Computed values

| Crystal | Space group | Method | Result |
|---|---|---|---|
| K₃TlPa₂Se₆ | C2/m, no. 12 | r2SCAN+rVV10 | average QTAIM charge of K 0.81 e; average QTAIM charge of Tl 0.50 e; average QTAIM charge of Pa 2.09 e; average QTAIM charge of Se -1.18 e |
| BaAg₂SnTe₃S | P1, no. 1 | r2SCAN+rVV10 | ΔE_hull 55 meV atom⁻¹; E_coh per atom 3.52 eV per atom; density ρ 5.87 g/cm3; SOC-corrected formation energy -0.686 eV per atom |
| InAsS₃ | Cmc2₁, no. 36 | vdW-DF-cx | density ρ 4.41 g/cm3; energy above the convex hull of competing phases 0 meV atom⁻¹ |
| CrI2 | Cmc21 | HSE | theoretical minimum vertical gap between the valence and conduction bands 2.57 eV |